Simulation summary

MnRh4Al3 in No. 47; DFT-r2SCAN; ħω_p: 3.72 eV; rms band velocity at the Fermi level: 6.03 ×10⁵ m/s; ρ0 × λ: 23.7 ×10⁻¹⁶ Ω m²; lowest Drude plasma frequency: 3.52 eV; highest plasma frequency ωp in any direction: 3.88 eV; figure of merit ρλ along the optimal transport axis: 20.3 ×10⁻¹⁶ Ω m²
chalcopyrite BeGeAs2, Ge 3d5/2; DFT-HSE06; binding energy relative to the valence band maximum: 29.33 eV
BaPtBi2 in No. 65; r2SCAN+rVV10 (remark: metallic, and in good metals electrons carry most of the heat); Pugh's ductility index (B/G): 2.49; shear sound velocity: 1.48 km s⁻¹; average acoustic velocity: 1.65 km s⁻¹; Debye temperature: 157 K; minimum lattice thermal conductivity: 0.33 W/(m K)
Rb2LiPO4 in Cmc21; DFT-r2SCAN; electron polaron coupling constant α: 3.66; electron polaron stabilization energy: 147 meV; electron polaron effective mass: 1.1 mₑ; mean polar LO phonon energy: 38 meV
Pd3Ag2Au6 in No. 12; DFT-r2SCAN; orbital-resolved DOS at EF for Pd 4d (eV⁻¹ per Pd atom): 0.26; orbital-resolved DOS at EF for Ag 4d (eV⁻¹ per Ag atom): 0.041; orbital-resolved DOS at EF for Au 5d (eV⁻¹ per Au atom): 0.066
BaGeS3 in No. 12; r2SCAN+rVV10; Pugh's ductility index (B/G): 2.41; longitudinal wave velocity: 3.75 km s⁻¹; shear sound velocity: 1.94 km s⁻¹; average acoustic velocity: 2.17 km s⁻¹; Debye temperature: 219 K; minimum lattice thermal conductivity: 0.49 W/(m K)
NiPd2Te2 in No. 72; the bands' velocities (r2SCAN, with PBEsol's spin-orbit correction); Drude plasma frequency calculated with r2SCAN: 3.39 eV
Ti6IrBi in Pm-3, +1.5% biaxial strain in the (001) plane, other dimensions held; PET-OMat-S (machine-learned potential) (remark: without LO-TO splitting); top zone-centre optical mode: 307 cm-1
CsCF5 in No. 38; DFT-r2SCAN; VB1–VB2 splitting: 0.32 eV
Pd2Ag4Au3 in C2/m; DFT-r2SCAN (remark: metallic, and in good metals electrons carry most of the heat); Pugh's ductility index (B/G): 3.81; longitudinal wave velocity: 3.68 km s⁻¹; shear sound velocity: 1.62 km s⁻¹; average acoustic velocity: 1.83 km s⁻¹; Debye temperature: 213 K; minimum lattice thermal conductivity: 0.59 W/(m K)
Mn2VGe in Fm-3m; PBEsol+DMFT at 600 K with a fixed double counting; magnetic-ion character at the poorer band edge in DMFT, set to 0 if gapless or if a wide band determines the gap: 0.00 %
Mo2Al3B2 in No. 65; DFT-PBEsol; net spin moment: 0.00 μB/atom
W2Mo3S9Se in No. 8; DFT-r2SCAN; directionally averaged hole effective mass (harmonic mean): 0.717 mₑ
CsRb2Ir3Se6 in Cm; DFT-PBEsol (remark: without LO-TO splitting); top zone-centre optical mode: 225 cm-1
Y3Si5 on AlAs(001); r2SCAN with HSE06 band edges (remark: this method failed a lab check: a barrier's change between two contacts on one III–V crystal; this method failed a lab check: a barrier's change between two nitrides or other such compounds on Si or Ge); φBn: 0.33 eV; φBp: 1.66 eV
BiRuSe in P21/c, Bi vacancy; DFT-HSE06 (remark: further charges may be stable); (0/1-) thermodynamic transition level above the valence band edge: 0.44 eV; (0/1-) thermodynamic transition level below the conduction band edge: 0.50 eV; (1-/2-) thermodynamic transition level above the valence band edge: 0.83 eV; (1-/2-) thermodynamic transition level below the conduction band edge: 0.11 eV
Ba2TbNbO6 in No. 87; DFT-r2SCAN; electron polaron coupling constant α: 2.98; electron polaron stabilization energy: 205 meV; mean polar LO phonon energy: 66 meV
MnHfV2O6 in No. 1; r2SCAN+U; avg. Bader vol. (Mn): 10.1 Å3; avg. Bader vol. (Hf): 10.2 Å3; avg. Bader vol. (V): 8.0 Å3; avg. Bader vol. (O): 12.4 Å3
aluminium tetraoxycarbide in No. 36, Al_C; r2SCAN with HSE06 band edges (remark: further charges may be stable); ZPL energy for hole capture by the -1 charge state: 3.37 eV; lattice reorganization energy λ (h⁺ capture, initial q = -1): 0.56 eV; peak emission energy Eem for hole capture at charge -1 (if radiative): 2.82 eV; spectral width of the emission at T = 300 K (h⁺ capture, initial q = -1): 0.56 eV
Ti5GaGe3 in No. 193; DFT-r2SCAN; density of states at the Fermi level: 0.60 per eV per atom
Zn2InSbO6 in No. 146; DFT-r2SCAN; incompressibility: 184 GPa
Ca2Pd3PtGe4 in No. 115; DFT-r2SCAN; cell volume per atom: 18.8 A^3/atom
Co3AuO6 in No. 12; DFT-HSE06; theoretical Eg^dir: 2.41 eV; mass density: 7.40 g cm⁻³
Ga3AlN4 in No. 8, V_Al; DFT-HSE06; (0/1-) thermodynamic transition level above the valence band edge: 1.74 eV; (0/1-) thermodynamic transition level below the conduction band edge: 1.99 eV; (1-/2-) thermodynamic transition level above the valence band edge: 1.87 eV; (1-/2-) thermodynamic transition level below the conduction band edge: 1.86 eV; (2-/3-) thermodynamic transition level above the valence band edge: 2.48 eV; (2-/3-) thermodynamic transition level below the conduction band edge: 1.25 eV
Cs4SrHg3F12 in No. 229; DFT-r2SCAN; principal EFG component Vzz at the Cs site: 2.93 ×10²¹ V/m²; asymmetry parameter of the electric field gradient at Cs: 0.00; abs(CQ) for Cs: 0.243 MHz; maximum cesium nuclear quadrupole resonance (NQR) frequency: 0.052 MHz; principal EFG component Vzz at the Sr site: 0.00 ×10²¹ V/m²
BaRuGe in No. 129; r2SCAN+rVV10; 4p-projected electron count per Ge site in the occupied bands: 3.1; EF-referenced center of mass of the occupied Ge 4p partial DOS: -2.91 eV
Mg(0001)/fluorite-type ThO2(111) interface; r2SCAN+rVV10 with HSE06 band edges; φBn: 1.60 eV
Nb2CoAs in No. 11; DFT-r2SCAN; volume dependence of the magnetic moment, ∂ln m/∂ln V: 3.64; bulk modulus (K): 189 GPa
CuTe2Cl in P21/c; r2SCAN+rVV10; shear modulus μ: 12.7 GPa; Young's modulus E: 32.1 GPa; transverse contraction ratio: 0.26; mass density: 5.40 g cm⁻³; bulk modulus (K): 21.0 GPa; universal anisotropy factor AU: 1.6
SrCu4Sn2 in No. 140, free carriers (electrons); r2SCAN + SOC (remark: The undoped crystal's own electrons and holes change the coefficient by 10 μV/K or more up to 10²¹ per cm³ at 300 K, up to 10²¹ at 600 K and up to 10²¹ at 900 K, and the second set's often at heavier doping and lower temperature too. Those values, of which some even have their sign reversed, hang on the overlap, and on giving electrons and holes the same relaxation time. r2SCAN can close a real gap); peak relaxation-time-normalized power factor at 300 K: 0.089 ×10¹⁰ W/(m K² s); peak relaxation-time-normalized power factor at 600 K: 0.26 ×10¹⁰ W/(m K² s); peak relaxation-time-normalized power factor at 900 K: 0.61 ×10¹⁰ W/(m K² s)
Rb2TbYO4 in No. 164, V_O, Wyckoff position 2d (1/3, 2/3, 0.59); r2SCAN with HSE06 band edges (remark: further charges may be stable); PL band width W(300 K) for electron capture by the +2 state: 0.54 eV
Mn4Co8SnPb3 in Pm-3m, -1.6% uniaxial strain along [001]; DFT-PBEsol; mass density: 11.16 g cm⁻³; average nearest-neighbor distance: 2.568 angstrom; min. Co–1NN distance: 2.549 angstrom; longest Co–X distance (X = first-shell neighbor): 3.053 angstrom; strain averaged over the two transverse directions: 0.616 %